First-principles data

According to r²SCAN, Rh5B4 (P6_3/mmc) has a bulk modulus of 269 GPa.
At the r2SCAN+rVV10 level, C6H10O6 (C2) shows a bulk modulus of 18 GPa.
At the r2SCAN+rVV10 level, Sn2AsTe (R-3m) shows a bulk modulus of 59 GPa.
According to HSE, Ti3Ag5 (Amm2) has a bulk modulus of 89 GPa.
At the r²SCAN level, NiAuIn4 (P4/mmm) shows a bulk modulus of 85 GPa.
According to r²SCAN, LaNiGe3 (I4mm) has a bulk modulus of 99 GPa.
At the r²SCAN level, LiNbO3 (P4mm) shows a bulk modulus of 112 GPa. When LiNbO3 (trigonal, R3c) is measured, the bulk modulus is 114.9 GPa (single crystal, 293 K, Hill average of single-crystal constants, adiabatic, resonance).
According to GGA-PBEsol, CdBeZn2O4 (I-42m) has a bulk modulus of 146 GPa.